Calculated properties

CuCd₂GaS₄ (I4̄) by DFT (LDA) => conventional cell volume (16 atoms) 331.1 Å³, volume per atom 20.70 Å³
CdSiN2 (Pmc21) by hybrid DFT (HSE06) => unit cell volume (Z = 2) 94.40 Å³
MnPd₄In (P2₁/m) by DFT (r2SCAN) => unit cell volume 188.4 Å³, number of formula units Z 2, volume per atom 15.70 Å³
Al (aluminum) by DFT (r2SCAN) => unit cell volume 63.58 Å³, number of atoms in the cell 4
TiOBr (titanium oxybromide) (Pmmn) by DFT (LDA) => unit cell volume 101.4 Å³, number of formula units Z 2, volume per atom 16.90 Å³
fluorite thorium dioxide by hybrid DFT (HSE06) => unit cell volume (12 atoms) 173.8 Å³
CdAl (P4/nmm) by r2SCAN+rVV10 => unit cell volume (Z = 6) 223.1 Å³
InSbO₃ (R3̄) by r2SCAN+rVV10 => unit cell volume (hexagonal axes, Z = 6) 513.0 Å³
ZnTiCl₆ (R3̄) by DFT (r2SCAN) => unit cell volume (hexagonal axes, 24 atoms) 525.4 Å³, volume per atom 21.89 Å³
CaCuAl (Imma) by DFT (r2SCAN) => volume of the unit cell (Z = 4) 227.0 Å³
Ba₃SrPb₄ (Cm) by PET-OMat-S (machine-learned potential) => volume of the unit cell 666.9 Å³, number of formula units Z 2, volume per atom 41.68 Å³
CsKAcBiTe4 (P2/m) by DFT (r2SCAN) => cell volume (Z = 1) 341.7 Å³
ordered Ta₀.₅Nb₀.₅Co₃ (Fm3̄m) by hybrid DFT (HSE06) => cell volume V (32 atoms) 368.3 Å³
NiHgIn₄ (Cmmm) by DFT-PBEsol => unit cell volume (24 atoms) 539.8 Å³, volume per atom 22.49 Å³
In₅BN₆ (P31m) by PET-OMat-S (machine-learned potential) => unit cell volume (Z = 1) 166.2 Å³
Rb2AgAs (Cmcm) by DFT (r2SCAN) => volume of the unit cell (Z = 4) 529.9 Å³
InHTe (C2/m) by r2SCAN+rVV10 => conventional cell volume (Z = 4) 347.2 Å³
Pb₂BiNbO₆ (P4/mmm) by PBEsol+U => unit cell volume (Z = 1) 149.8 Å³, volume per atom 14.98 Å³
CaIn₂I₄ (C2/m) by r2SCAN+rVV10 => unit-cell volume 552.2 Å³, number of formula units Z 2
Pd₁₂InPb₃ (Im3̄m) by DFT (r2SCAN) => unit cell volume 535.5 Å³, number of formula units Z 2, volume per atom 16.73 Å³
Zr₂VIn (P4/mmm) by PET-OMat-S (machine-learned potential) => cell volume V (Z = 1) 81.99 Å³
Zr₆IrAu (I4/mmm) by DFT (r2SCAN) => volume of the conventional unit cell 333.4 Å³, number of atoms in the cell 16
Ta5Mo3 (Cmmm) by hybrid DFT (HSE06) => volume of the conventional unit cell (Z = 2) 271.4 Å³
YCu₂ScTe₂Se₂ (R3m) by hybrid DFT (HSE06) => unit cell volume (hexagonal axes) 609.4 Å³, number of atoms in the cell 24